DFT results

DFT-PBEsol predicts that TaRe (Pm-3m, #221) (compare: elements) has a PBEsol equilibrium volume of 15.94 Å³/atom and a formation energy calculated with the PBEsol functional of -0.406 eV atom⁻¹.